Q: What does r²SCAN+rVV10 give for RbNaCa2I6 (C2/m)?
A: The volume per atom is 43 A^3/atom.

Q: What does Meep, on r²SCAN with the gap of HSE06 give for gallium tin niobium oxide (GaSnNbO6) (P-421m)?
A: The polarization extinction ratio (PER) of the wire grid at 193 nm is 37.0 dB and the transmittance of the wire-grid polariser at a wavelength of 193 nm is 28 %.

Q: What does r²SCAN+rVV10 give for ZnGa2O4(100) [Fd-3m] on a GeTe(100) [Fm-3m] substrate?
A: The minimum interfacial distance is 1.89 Å and the interfacial dipole energy is 0.811 eV.

Task: estimate the r²SCAN result for neptunium manganese germanide (NpMn2Ge2) (I4/mmm).
Answer: bulk elastic modulus 82 GPa

Task: estimate the HSE06 result for a random substitutional alloy of Cu0.375Ag0.625AlTe2 (I-42d).
Answer: bandgap to the lowest conduction state at the zone-edge wave vector (0.5, 0.5, 0) 2.49 eV

Q: What does r²SCAN+rVV10 shifted to the HSE06 gap give for thallium zirconium selenide (Tl2ZrSe3) (P21/m)?
A: The long-wavelength refractive index is 3.17, the clamped-ion dielectric permittivity ε(∞) is 10.1, the RI at 589 nm is 3.83, the birefringence Δn at long wavelengths is 0.132, the birefringence at a wavelength of 589 nm is 0.509 and the threshold energy for direct absorption of 1 per micrometer is 1.33 eV.

Task: estimate the r²SCAN result for the Be2SnSiAs4(001) surface (I-4) (terminated by a half-occupied layer of BeSn over 2 As, from the bulk band edges).
Answer: surface ionization energy 4.8 eV

Q: What does PET-OMat-S (machine-learned potential) give for intermetallic Ti3MoRu4 (P4/mmm)?
A: The wavenumber of the lowest-lying optical phonon at the Brillouin zone centre (negative if imaginary) is 84.54 cm⁻¹.